| Crystal | Symmetry | System | Method | Remark | Result |
|---|---|---|---|---|---|
| Rb2KAu3Bi2 | R-3m | +1.5% shear strain between [0001] and [11-20] | WC | doubtful | hole conductivity effective mass (directional harmonic mean) 0.398 m_0 |
| tetragonal Sr2Au4SnGe3 | P-4m2 | - | DFT-r2SCAN | - | CIELAB lightness L* 74; colour parameter a* 3; CIELAB b* -1; CIELAB chroma C* 3 |
| cubic TiTaCr4 | F-43m | +1% biaxial strain parallel to (110) | MACE-MPA-0 (machine-learned potential) | - | lowest zone-center optical phonon frequency (negative if imaginary) 118.0 cm-1 |
| orthorhombic Ta3BC2 | Pmmn | - | DFT-r2SCAN | - | V/N 11.2 Å³ per atom |
| monoclinic LiTl2Cr3F12 | C2 | - | r2SCAN+U | - | absolute local spin moment on Cr including SOC 2.35 μB |
| Cu3VO4 | Pmn21 | temperature: 300 | Boltzmann equation in PET-MAD, on a structure that the potential relaxed and DFT didn't | - | MLIP-BTE average phonon linewidth normalized by frequency at 300 K 9.60 % |
| orthorhombic CsGdCdSe3 | Cmcm | - | r2SCAN+rVV10 | - | r.m.s. amplitude of vibration of cadmium parallel to the a axis at 298 K 0.113 Å; RMS atomic displacement (Cd, b axis, 298 K) 0.143 Å; rms displacement of Cd along c at 298 K 0.104 Å; r.m.s. amplitude of vibration of selenium parallel to the a axis at 298 K 0.106 Å; RMS atomic displacement (Se, b axis, 298 K) 0.118 Å; rms displacement of Se along c at 298 K 0.107 Å |
| Sc2AuAl3 | Pmm2 | - | DFT-r2SCAN | - | (ρλ)_max (worst transport axis) 23.8 ×10⁻¹⁶ Ω m² |
| TaCo | Pnma | - | DFT-r2SCAN | - | formation enthalpy -0.14 eV per atom |
| orthorhombic ErSCl | Pmmn | - | DFT-HSE06 | 4f levels left out | computed direct band gap 3.86 eV |
| rhombohedral Be2(BO3)Br | R-3c | - | r2SCAN shifted to the HSE06 gap | - | zero-frequency electronic refractive index 1.65; ion-clamped dielectric constant 2.71; refractive index n (λ = 589 nm) 1.66; long-wavelength birefringence 0.072; 589 nm birefringence 0.078; Abbe number V_d 54 |
| rhombohedral CsTl2LaCl6 | R3 | - | r2SCAN+rVV10 | - | m_h (∥ ab) 2.4 m_0; hole effective mass along [001] 7.5 m_0 |